Simulation summary

DFT-r2SCAN run on Sc₂CoSi₂ (No. 12) finished: magnetic moment per formula unit = 0.44 μB
DFT-r2SCAN run on BaYb2NiO5 (Immm) finished: net magnetic moment = 0.00 μB per formula unit
DFT-r2SCAN run on PdNi₇ (No. 12) (remark: another spin order may be lower) finished: magnetic moment per formula unit = 5.59 μB
DFT-HSE06 run on MnRhPtGa (F-43m) (remark: another spin order may be lower) finished: magnetic moment per formula unit = 5.13 μB